First-principles data

| Crystal | Symmetry | Theory | Result |
|---|---|---|---|
| antiperovskite Sc3InC | Pm-3m | PET-OMat-S (machine-learned potential) | volume of the conventional unit cell 94.59 Å³; number of atoms in the cell 5 |
| TiPtSTe3 | Pm, No. 6 | HSE06+D3(BJ) | volume of the unit cell 136.1 Å³; number of formula units Z 1 |
| delafossite PdCoO2 | - | rev-vdW-DF2 | cell volume V (hexagonal axes) 125.2 Å³; number of formula units Z 3 |
| Ta2NiIrPt2Zn2 | C222 | r²SCAN | unit-cell volume 234.0 Å³; number of formula units Z 2; volume per atom 14.62 Å³ |